Calculated properties

aluminum nitride (AlN) (Fm-3m), C_N defect / r²SCAN with HSE06 band edges / zero-phonon transition energy for electron capture by the q = 0 defect 4.98 eV
intermetallic ZrRuAl2 (Cmcm) / PET-OMat-S (machine-learned potential) / V/N 17 A^3/atom
intermetallic Au3Cu (P63/mmc), (10-11) surface, film 10.1 angstroms in thickness / DFT-HSE06 / work function Φ 4.7 eV
HfBi2 (Fmmm) / r²SCAN+rVV10 / V/N 28 A^3/atom
calcium aluminum silicide (CaAl2Si2) (P-3m1) / DFT-r2SCAN / phonon free energy at 50 K 46 meV per atom / phonon free energy at 100 K 44 meV per atom / phonon free energy at 200 K 33 meV per atom / phonon free energy at 298 K 12 meV per atom / phonon free energy at 600 K -92 meV per atom / phonon free energy at 1000 K -288 meV per atom
Y2Zn2Al, (100) film, about 10 Å thick (on the ordered crystal's own axes), with Gd for the outermost Y / DFT-PBEsol / work function Φ 3.0 eV
CaAuGa (Pnma) / DFT-r2SCAN / modulus of rigidity (G) 30 GPa / elastic modulus (E) 78 GPa
rubidium copper fluoride (Rb2CuF4) (Cmce) / r²SCAN+U / Cu magnetic moment 0.79 μB
chalcopyrite BeSiN2, C_N defect / r²SCAN with HSE06 band edges / (−1/0) acceptor level above the valence band 2.30 eV / (−1/0) acceptor level below the conduction band 2.56 eV
barium silver magnesium fluoride (BaAgMgF6) (C2/m) / DFT-r2SCAN / V_zz at the Ag nucleus -16.1 ×10²¹ V/m² / EFG asymmetry (Ag) 0.13 / V_zz at the Ba nucleus -20.2 ×10²¹ V/m² / EFG asymmetry (Ba) 0.54 / absolute value of eQV_zz/h at the barium nucleus 115 MHz / highest NQR transition frequency for Ba 60.4 MHz
barium zinc molybdenum fluoride (BaZnMoF7) (P21/c) / r²SCAN+U / maximum spin moment within an atomic sphere 1.71 μB / ΔE (lowest non-altermagnetic order minus lowest altermagnetic order) -0.3 meV per magnetic atom
YP5O14 (C2/c) / r²SCAN shifted to the HSE06 gap / direct-transition absorption onset at α = 1 × 10⁴ cm⁻¹ 8.39 eV / calculated absorption edge offset above E_g 0.90 eV / direct-transition absorption onset at α = 10 × 10⁴ cm⁻¹ 8.69 eV / direct absorption coefficient at 589 nm 0.00 per μm / ideal solar cell efficiency for a 0.5 μm thick absorber with direct absorption only 0.0 %
intermetallic ZrPdPtAl (F-43m) / DFT-r2SCAN / Zr 4d PDOS per atom integrated over occupied states 2.9 / DOS-weighted average of E − E_F over occupied Zr 4d states -3.33 eV / Pd 4d PDOS per atom integrated over occupied states 9.3 / DOS-weighted average of E − E_F over occupied Pd 4d states -3.70 eV / Pt 5d PDOS per atom integrated over occupied states 8.9 / DOS-weighted average of E − E_F over occupied Pt 5d states -4.10 eV
NaFeO2 (P31c) / DFT-r2SCAN / modulus of rigidity (G) 22 GPa / elastic modulus (E) 55 GPa
SrB2PbSe6 (R-3) / DFT-PBEsol / DOS within ~0.2 eV of E_F 0.228 states/eV per atom
magnesium molybdenum nitride (Mg3MoN4) (C2/m), hole transport / r²SCAN + spin-orbit coupling / Seebeck coefficient α for a doping density of 1e+18/cm³ at 900 K 657 uV/K / Seebeck coefficient α for a doping density of 1e+19/cm³ at 900 K 460 uV/K / Seebeck coefficient α for a doping density of 1e+20/cm³ at 900 K 267 uV/K / Seebeck coefficient α for a doping density of 1e+21/cm³ at 900 K 114 uV/K
BaSiF6 (Fm-3m) / r²SCAN shifted to the HSE06 gap / direct-transition absorption onset at α = 10 × 10⁴ cm⁻¹ 10.43 eV / direct absorption coefficient at 589 nm 0.00 per μm / ideal solar cell efficiency for a 0.5 μm thick absorber with direct absorption only 0.0 %
Ba3Si2As4 (C2/c) / r²SCAN+rVV10 / B/G 1.68 / longitudinal elastic wave velocity (v_l) 4.07 km/s / shear wave velocity 2.34 km/s / Debye-averaged speed of sound 2.60 km/s / θ_Debye 249 K / minimum lattice thermal conductivity κ_min 0.50 W/(m·K)
ordered Cd0.25Zn0.75Te0.75S0.25 (Amm2) / DFT-r2SCAN (remark: doubtful) / mean high-frequency relative permittivity 7.274 / mean long-wavelength refractive index 2.697
holmium rhodium germanide (Ho4Rh7Ge6) (Im-3m) / DFT-r2SCAN / V_zz at the Ge nucleus 3.45 ×10²¹ V/m² / EFG asymmetry (Ge) 0.00 / absolute value of eQV_zz/h at the germanium nucleus 16.4 MHz / highest NQR transition frequency for Ge 2.73 MHz
non-crystalline TiO2–MgO (88 mol% TiO2, 12 mol% MgO) / r²SCAN+rVV10 (remark: a learned potential made the glass; this method failed its lab check; its conductivities tend to be low) / harmonic Allen-Feldman heat conductivity at 300 K 1.28 W/(m·K) / thermal diffusivity D at T = 300 K 0.476 mm²/s
dysprosium platinum phosphide (DyPt8P2) (C2/m) / r²SCAN, harmonic / highest phonon frequency calculated with r2SCAN 473 cm^-1 / minimum r2SCAN phonon frequency at cell-doubling zone-boundary points (negative if imaginary) 36 cm^-1 / edge wavenumber ratio ν_high/ν_low for the first gap in the r2SCAN lattice vibration spectrum (1 in the absence of a gap) 1.59 / RMS displacement of Pt along one axis at 0 K (r2SCAN) 0.03138 Å / average force constant of the Pt atoms from the r2SCAN meta-GGA 168 N/m / RMS displacement of Pt along one axis at 298 K (r2SCAN) 0.078 Å
AgSb2F12 (P-1) / r²SCAN+rVV10 / F 2p PDOS per atom integrated over occupied states 5.6 / band center ε_2p − E_VBM of occupied F states -2.46 eV
Ag5In3 (C2/c) / DFT-r2SCAN / ω_p 6.25 eV / r.m.s. Fermi speed 10.7 ×10⁵ m/s / product of electrical resistivity ρ and carrier mean free path λ 14.3 ×10⁻¹⁶ Ω m² / minimum plasma frequency 5.97 eV / ħω_p (max) 6.51 eV / best-axis ρλ 13.4 ×10⁻¹⁶ Ω m²